| Compound | Symmetry | Case | Method | Remark | Cleavage energy [J/m2] |
|---|---|---|---|---|---|
| alpha-GeSe | Pnma, No. 62 | 2D sheet, N = 2 layers | LDA | doubtful | 0.42 |
| Sb2S3 | R-3m | sheet, 2 layers | LDA | - | 0.29 |
| Sb2SeTe2 | R3m, No. 160 | 2D sheet, N = 3 layers | PBE+D3(BJ) | - | 0.52 |
| Zn2NCl | P3m1, No. 156 | 2D sheet, 1-layer | PET-OMAD-S+D3(BJ) (machine-learned potential) | - | 0.47 |
| GaInSSe | R3m, No. 160 | 2D sheet, N = 2 layers | MACE-MPA-0+D3(BJ) (machine-learned potential) | - | 0.34 |
| SnHfSe4 | P2/m, No. 10 | 2D sheet, N = 2 layers | PBE+D3(BJ) | - | 0.40 |
| SnO | Pmn21, No. 31 | 2D sheet, 1-layer | PBE+D3(BJ) | - | 0.39 |
| WMoS4 | Pmmn | sheet, 1 layer | PBE+D3(BJ) | - | 0.54 |
| BN | Fmm2, No. 42 | 2D sheet, N = 3 layers | rev-vdW-DF2 | - | 0.37 |
| GaS | R3m, No. 160 | 2D sheet, N = 2 layers | PET-OMAD-S+D3(BJ) (machine-learned potential) | - | 0.46 |
| WSSe | P-3m1, No. 164 | 2D sheet, N = 5 layers | PBE+D3(BJ) | - | 0.60 |
| MoSeTe | Pnma, No. 62 | 2D sheet, 1-layer | LDA | - | 0.37 |